Calculated properties

Formula, Space group, Theory, Result
Pd7Ge, Fm-3m, PET-OMAD-S (machine-learned potential), volume of the unit cell 463.6 Å³; number of atoms in the cell 32
Mg3SiGe, Pmc21, GGA-PBEsol, unit cell volume 193.4 Å³; number of formula units Z 2; volume per atom 19.34 Å³
InBi2O4F, C2/m, r²SCAN, volume of the conventional unit cell (Z = 2) 225.2 Å³; volume per atom 14.08 Å³
Pd2ZnSiO5, P2221, r²SCAN, volume of the unit cell (Z = 8) 892.8 Å³
NaCr3O8, C2/m, r2SCAN+U, cell volume V (24 atoms) 314.6 Å³; volume per atom 13.11 Å³
merenskyite (palladium ditelluride), -, GGA-PBE, cell volume V 75.85 Å³; number of formula units Z 1; volume per atom 25.28 Å³
In3Ga2As2Bi3, R3m, SevenNet-0 (machine-learned potential), cell volume (hexagonal axes) 991.3 Å³; number of atoms in the cell 30; volume per atom 33.04 Å³
PtCs4O4, C2/m, r²SCAN, unit cell volume 439.5 Å³; number of atoms in the cell 18; volume per atom 24.42 Å³
AlInSrTe4, P4/nbm, PET-MAD-S 1.6 (machine-learned potential), unit cell volume 496.8 Å³; number of formula units Z 2
neptunium antimonide (NpSb), P4/mmm, r2SCAN+rVV10, unit cell volume 54.94 Å³; number of atoms in the cell 2; volume per atom 27.47 Å³
CdBa2Sb2, Cmc21, B3LYP+SOC, unit-cell volume 808.7 Å³; number of formula units Z 4
TiSrN2, P4/nmm, r²SCAN, volume of the conventional unit cell (Z = 2) 116.7 Å³
W2V2O11, C2/m, r2SCAN+U, unit cell volume 395.1 Å³; number of formula units Z 2
Sn3ZrO8, I-42m, r²SCAN, unit cell volume 274.6 Å³; number of formula units Z 2; volume per atom 11.44 Å³
Rb3Cl2Br, P-3m1, PET-OMat-S (machine-learned potential), unit cell volume (6 atoms) 203.1 Å³; volume per atom 33.84 Å³
NaBiS2, Fdd2, GGA-PBE, volume of the conventional unit cell 782.5 Å³; number of formula units Z 8
Li3ScAs2, P-3m1, HSE12, volume of the unit cell (Z = 1) 94.96 Å³
ordered CuS0.4Se0.2Te0.4, R3m, PET-OMat-S (machine-learned potential), unit cell volume (hexagonal axes) 628.5 Å³; number of atoms in the cell 30; volume per atom 20.95 Å³
Pd9FeMn2, P4/mmm, SevenNet-0 (machine-learned potential), volume of the unit cell 181.1 Å³; number of atoms in the cell 12
CdK6Te4, P63mc, PET-MAD-S 1.6 (machine-learned potential), cell volume 882.8 Å³; number of atoms in the cell 22
Ag3Li4, Immm, r²SCAN, unit cell volume (14 atoms) 223.2 Å³
Mo4Se5Te3, Pm, r2SCAN+D3(BJ)-ATM, cell volume V 273.2 Å³; number of formula units Z 1; volume per atom 22.76 Å³
ordered Mg0.2Hg0.8S0.8Se0.2, R3m, GGA-PBEsol, "unit cell volume (hexagonal axes, 30 atoms) 764.1 Å³; volume per atom 25.47 Å³"
bismuth phosphate (BiPO4), C2/c, r2SCAN+rVV10, volume of the unit cell (24 atoms) 279.6 Å³